Calculated properties

r2SCAN+rVV10 run on melt-quenched amorphous AsTeSe (atomic ratio As:Te:Se = 49:40:11) (remark: a learned potential made the glass; this method failed its lab check; its conductivities tend to be low) finished: Allen-Feldman thermal conductivity (100 K) = 0.127 W/(m K), Allen-Feldman thermal conductivity (150 K) = 0.132 W/(m K), Allen-Feldman thermal conductivity (200 K) = 0.134 W/(m K), Allen-Feldman thermal conductivity (250 K) = 0.135 W/(m K), Allen-Feldman thermal conductivity (400 K) = 0.137 W/(m K), Allen-Feldman thermal conductivity (500 K) = 0.137 W/(m K)
r2SCAN run on LaCuZr2N4 (space group Cmcm) finished: quadrupole coupling size (Cu) = 1.39 MHz, highest NQR line (Cu) = 0.698 MHz, field gradient Vzz (Zr) = 3.53 ×10²¹ V/m², field gradient's asymmetry (Zr) = 0.81, quadrupole coupling size (Zr) = 15.0 MHz, highest NQR line (Zr) = 4.10 MHz